Computed values

crystal, space group, theory, remark, mixing energy relative to KNaSbH and KNaAsH in the P3m1 structure [meV/atom]
K₃Na₃Sb₂AsH₃, "R3, no. 146", r2SCAN+D3(BJ)-ATM, doubtful: it includes the strain energy of another functional's geometry, 2.327